First-principles data

Formula  Method  Relative energy vs. the P63/mmc polymorph [meV/atom]
NaCl-type BaO  r2SCAN-L  -19.91